Fe6Ga2B (P-62m, #189) | r²SCAN with spin-orbit coupling, self-consistent | magnetic anisotropy constant K (r²SCAN, self-consistent) 1.389 MJ/m³ | self-consistent r2SCAN magnetic anisotropy energy per magnetic atom 0.151 meV
Ba2ZnReO6 (Fm-3m) | r²SCAN with spin-orbit coupling, self-consistent (remark: hardly tested for such a crystal) | magnetic anisotropy constant K (r²SCAN, self-consistent) -14.31 MJ/m³ | self-consistent r2SCAN magnetic anisotropy energy per magnetic atom -11.873 meV